Computed values

We ran r2SCAN, under hydrostatic pressure on Sr3Ga2O6 in I4/mmm, no. 139 and found that its bulk modulus under hydrostatic pressure is 126 GPa.